DFT results

Within r2SCAN meta-GGA, RhGeSe (P2₁) is found to have an average QTAIM atomic volume of Ge of 16.4 Å³, an average QTAIM atomic volume of Rh of 16.8 Å³ and an average QTAIM atomic volume of Se of 20.4 Å³. Ca₇Sn₂GeN₂ (Cmmm) was studied in r2SCAN meta-GGA, where its average QTAIM atomic volume of Ca equals 14.7 Å³, its average QTAIM atomic volume of Sn equals 44.9 Å³, its average QTAIM atomic volume of Ge equals 48.0 Å³ and its average QTAIM atomic volume of N equals 20.0 Å³. Within r2SCAN meta-GGA, Cu3Zn2 (Fdd2) is found to have an average QTAIM atomic volume of Cu of 12.4 Å³ and an average QTAIM atomic volume of Zn of 12.1 Å³. TmRh₄B₄ (P4₂/nmc) was studied in r2SCAN meta-GGA, where its average QTAIM atomic volume of Tm equals 13.4 Å³, its average QTAIM atomic volume of Rh equals 14.7 Å³ and its average QTAIM atomic volume of B equals 7.7 Å³.